DFT results

Crystal & Symmetry & System & Method & Remark & Result \\
\hline
BaAg2SnS4 & I222 & (001) surface, ending in Ag over 2 S, from the bulk band edges & DFT-r2SCAN & - & surface IP 4.8 eV \\
InGa3PSb3 & P1 & (010) surface, 8.5 Å film & DFT-r2SCAN & - & surface IP 4.9 eV \\
FSbSrZn(101) & P4/nmm, No. 129 & terminated by Sr over ZnF, from the bulk band edges & DFT-HSE06 & - & surface IP 2.9 eV \\
TbVO3 & Pnma & (100) surface, ending in 2 O over Tb, from the bulk band edges & DFT-HSE06 & 4f levels left out & surface IP 4.9 eV \\
CaNb2O6 & Pbcn & (110) surface, ending in O over O and Nb, from the bulk band edges & DFT-HSE06 & - & surface IP 8.6 eV \\
Cu2HgSiTe2Se2 & Fmm2 & (111) surface, ending in half a plane of Hg over Te, from the bulk band edges & r2SCAN+rVV10 & - & surface IP 4.5 eV \\
Al2AsSb(11-20) & P3m1, No. 156 & 4.2 Å thick film & DFT-r2SCAN & - & surface IP 5.7 eV \\
F4Te(100) & P2_12_12_1, No. 19 & terminated by F over F and TeF, from the bulk band edges & DFT-HSE06 & - & surface IP 8.8 eV \\
Cu2CdSiTe2Se2 & Fmm2 & (111) surface, ending in half a plane of Cd over Te, from the bulk band edges & r2SCAN+rVV10 & - & surface IP 4.5 eV \\
columbite-type O6V2Zn(010) & - & - & r2SCAN+rVV10 & - & surface IP 8.5 eV \\
Br3CsCu2(010) & Cmcm, No. 63 & terminated by a half-occupied layer of Cu over 2 Br, from the bulk band edges & DFT-HSE06 & - & surface IP 6.0 eV \\
PbSnTe2(11-20) & R-3m, No. 166 & 9.0 Å thick film & DFT-r2SCAN & - & surface IP 4.7 eV \\
CrO4Rb2(001) & Pnma, No. 62 & terminated by Rb over 2 O, from the bulk band edges & DFT-r2SCAN & - & surface IP 5.6 eV \\
Ag5(PO4)Te & P4/nmm & (100) surface, ending in 2 Ag over O, from the bulk band edges & DFT-r2SCAN & - & surface IP 4.9 eV \\
AsBaCaF & - & (101)-cut slab, approximately 8 Å thick, indexed in the unit cell of the ordered structure & EV93 & - & IP 3.1 eV \\
CdMgTe2(001) & Amm2, No. 38 & terminated by a half-occupied layer of Mg over 2 Te, from the bulk band edges & r2SCAN+rVV10 & - & surface IP 4.8 eV \\